Formula; Space group; Method; Remark; Result
MgHg3S4; P-4m2; hybrid DFT (HSE06); doubtful: two programs disagree under PBEsol; "unit cell volume 201.2 Å³; number of atoms in the cell 8"
Li2V2Se5S; P1; hybrid DFT (HSE06); -; "volume of the conventional unit cell 257.2 Å³; number of formula units Z 1"
PtMn; P4/mmm; OFR2; doubtful: the run may have ended in a false, metastable or unconverged electronic or spin state; unit cell volume (2 atoms) 28.44 Å³
bertrandite (Be4Si2O7(OH)2); -; B3LYP; -; "cell volume (68 atoms) 624.2 Å³; volume per atom 9.180 Å³"
triclinic In3As2Sb; No. 1; DFT-PBEsol; doubtful: it relaxed to a cell whose proportions differ from the given one's by over 8%; unit cell volume (12 atoms) 363.6 Å³
tetragonal W2Os4GaSn; No. 123; DFT-PBEsol; -; unit-cell volume (8 atoms) 120.3 Å³
TiSiTaC3; Imm2; DFT-PBEsol; -; "volume of the unit cell 117.9 Å³; number of atoms in the cell 12"
tetragonal Nb5Ga3; No. 140; BLYP; -; "cell volume 567.0 Å³; number of formula units Z 4"
orthorhombic NaCuSe; No. 67; DFT (r2SCAN); doubtful: it relaxed to a cell whose proportions differ from the given one's by over 8%; "unit cell volume 295.5 Å³; number of atoms in the cell 12"
tetragonal CsKRb2Mg4Bi4; No. 107; r2SCAN+D3(BJ)-ATM+SOC; -; "volume of the conventional unit cell 849.6 Å³; number of formula units Z 2"
orthorhombic Hg3SnSe3Te; No. 38; DFT (r2SCAN); -; volume of the conventional unit cell (Z = 2) 408.1 Å³
Ca2HfTiO6; I4/m; DFT (r2SCAN); -; volume of the conventional unit cell (20 atoms) 240.7 Å³
tetragonal Mg2Sn5; No. 127; PET-MAD-S 1.6 (machine-learned potential); -; volume of the conventional unit cell (14 atoms) 351.8 Å³
monoclinic GeSiO4; No. 9; rigid-ion Morse (force field); -; "volume of the unit cell 362.8 Å³; number of formula units Z 4"
Y3Co7Cu2; R-3m; DFT-PBEsol; -; cell volume V (hexagonal axes, Z = 3) 504.4 Å³
monoclinic Li2MgGeS2Se2; No. 5; DFT-PBEsol; -; cell volume V (16 atoms) 350.7 Å³
monoclinic KLa2NbO6; No. 14; DFT (r2SCAN); -; "unit cell volume (Z = 2) 309.6 Å³; volume per atom 15.48 Å³"
trigonal Ba3YFe2O8; No. 164; r2SCAN+U; -; "cell volume 231.1 Å³; number of formula units Z 1"
triclinic La10Bi8O27; No. 1; DFT (r2SCAN); -; cell volume V (45 atoms) 817.7 Å³
monoclinic SnO2; No. 5; DFT-PBEsol; -; cell volume V (24 atoms) 642.4 Å³
HgH2; P42/mnm; DFT-PBEsol; -; volume of the unit cell (Z = 2) 87.44 Å³
Cs2NaCrCl6; Fm-3m; r2SCAN+U; -; "cell volume 1100 Å³; number of atoms in the cell 40"
tetragonal Sc8AlInN10; No. 83; DFT-PBEsol; -; unit cell volume (20 atoms) 222.0 Å³
PdPt2TeS5; Cm; vdW-DF-cx; -; "unit cell volume 346.9 Å³; number of atoms in the cell 18"